We ran DFT (r2SCAN) on cubic neodymium magnesium nickel hydride (NdMgNi<sub>4</sub>H<sub>7</sub>) (space group No. 216) and found that its absorption cross section per unit volume of a small sphere in water from 400 to 700 nm is 18 μm²/μm³ and its absorption cross section per unit volume of a small sphere in water from 700 to 1350 nm is 7.7 μm²/μm³.
When Zn on Si's site in 3C-SiC (space group F-43m) is calculated with hybrid DFT (HSE06), the ZPL position for hole capture by a center of charge -2 is 1.38 eV, the lattice reorganization energy λ (h⁺ capture, initial q = -2) is 0.30 eV, the average phonon energy for hole capture in charge state -2 is 65 meV, the lower bound on the HR factor for hole capture at charge -2 is 4.7, the classical energy barrier for hole capture by multiphonon emission at charge -2 is 0.95 eV and the emission maximum assuming radiative hole capture by a center of charge -2 is 1.07 eV.
We ran PET-OMAD-S (machine-learned potential) on monoclinic Cs<sub>2</sub>MgZnSTe<sub>2</sub> (space group No. 8) and found that its softest optical mode frequency at q = 0 (negative if unstable) is 42.95 cm⁻¹.
When tetragonal RuNi<sub>3</sub> intermetallic (space group No. 139) is calculated with PET-OMat-S (machine-learned potential), the bulk modulus K is 197 GPa.
When trigonal hafnium niobium aluminum carbide (Hf<sub>3</sub>NbAl<sub>2</sub>C<sub>2</sub>) (space group No. 156) is calculated with DFT (r2SCAN) (remark: metallic, and in good metals electrons carry most of the heat), the κ<sub>el</sub> at 300 K from the Wiedemann–Franz relation is 28 W m-1 K-1, the B/G is 1.33, the longitudinal wave velocity is 5.80 km s⁻¹, the transverse sound velocity is 3.56 km s⁻¹, the mean sound speed is 3.93 km s⁻¹, the θ<sub>Debye</sub> is 464 K and the κ<sub>L</sub>,min is 1.1 W m-1 K-1.
When NaMnSi2O6 (space group C2/c) is calculated with r2SCAN+U, the Curie temperature is 17 K, the mean-field ordering temperature is 24 K, the paramagnetic Curie temperature θ<sub>p</sub> is 24 K, the width of the magnon spectrum is 5.3 meV, the magnon stiffness is 12 meV Å² and the exchange stiffness A is 0.18 pJ/m.
When orthorhombic scandium aluminum carbide (ScAl<sub>3</sub>C<sub>3</sub>) (space group No. 62) is calculated with SCAN, the density ρ is 3.34 g/cm3.
When Rh<sub>Ta</sub><sup>×</sup> (next to 6 Pt, 2 Rh and 4 Ta) in orthorhombic Ta<sub>6</sub>RhPt<sub>5</sub> intermetallic (space group No. 71) (36-atom supercell, referenced to the pure elements) is calculated with DFT (PBEsol), the formation enthalpy is 0.2 eV.
We ran r2SCAN+U on monoclinic sodium vanadium oxide (NaVO<sub>2</sub>) (space group No. 12) and found that its phonon contribution to the Helmholtz free energy (T = 50 K) is 64 meV/atom, its phonon contribution to the Helmholtz free energy (T = 100 K) is 63 meV/atom, its phonon contribution to the Helmholtz free energy (T = 200 K) is 57 meV/atom, its phonon contribution to the Helmholtz free energy (T = 298 K) is 42 meV/atom, its phonon contribution to the Helmholtz free energy (T = 600 K) is -38 meV/atom and its phonon contribution to the Helmholtz free energy (T = 1000 K) is -201 meV/atom.
We ran DFT (r2SCAN) on orthorhombic SrIn<sub>5</sub> intermetallic (space group No. 65) and found that its single-crystal elastic constant C44 is 14.5 GPa, its single-crystal elastic constant C55 is 15.8 GPa and its single-crystal elastic constant C66 is 24.5 GPa.
When monoclinic Cd<sub>2</sub>P<sub>3</sub>Cl (space group No. 15) is calculated with DFT (r2SCAN), the EFG V<sub>zz</sub> (Cd) is -15.7 ×10²¹ V/m², the asymmetry parameter η of the Cd EFG tensor is 0.83, the EFG V<sub>zz</sub> (Cl) is -6.56 ×10²¹ V/m², the asymmetry parameter η of the Cl EFG tensor is 0.02, the modulus of the chlorine nuclear quadrupole coupling e²Qq/h is 13.0 MHz and the highest NQR transition frequency for Cl is 6.48 MHz.
When Mn3Ge (space group Pm-3m) (+4.5% shear strain between [001] and [110]) is calculated with mBEEF (remark: doubtful), the strain energy is 5.988 meV/atom and the shear stress τ is 4.017 GPa.